{"formula": "MnS4Y2(010)", "sg": "Cmc2_1, orthorhombic", "case": "outermost layer S, subsurface S and Y, from the bulk band edges", "xc": "HSE06", "surface electron affinity (EA) [eV]": 4.5}
{"formula": "Al2Ge2O7(010)", "sg": "P2_1/c, monoclinic", "case": "outermost layer 2 O, subsurface Al, from the bulk band edges", "xc": "HSE06", "surface electron affinity (EA) [eV]": 3.7}
{"formula": "NbO5V(101)", "sg": "P4/nmm, tetragonal", "case": "outermost layer O, subsurface O and O, from the bulk band edges", "xc": "HSE06", "surface electron affinity (EA) [eV]": 6.4}
{"formula": "MgZn2N2", "sg": "P-3m1", "case": "(11-20) surface, 9.9 Å film", "xc": "GGA-PBEsol", "surface electron affinity (EA) [eV]": 4.0}